Computed values

crystal  space group  case  theory  result
SO<sub>3</sub>  P2<sub>1</sub>/c  electron transport  HSE06 + SOC  absolute Seebeck coefficient S(T = 300 K) at doping level N = 1e+18 cm⁻³ -458 μV/K; absolute Seebeck coefficient S(T = 300 K) at doping level N = 1e+19 cm⁻³ -264 μV/K; absolute Seebeck coefficient S(T = 300 K) at doping level N = 1e+20 cm⁻³ -100 μV/K
BaMg<sub>5</sub>Sn<sub>2</sub>  Immm  -  DFT-r2SCAN  C<sub>abs</sub>/V of a small sphere in water (400–700 nm) 11 μm²/μm³; C<sub>abs</sub>/V of a small sphere in water (700–1350 nm) 3.4 μm²/μm³
MgCoSnF6  P312  -  r2SCAN+U  average spin moment per Co atom including induced moments 3 Bohr magnetons
Pt2GaSi  Pmmn  -  DFT-r2SCAN  ε<sub>1</sub> at 633 nm -9.7; imaginary part of the dielectric function at 633 nm 17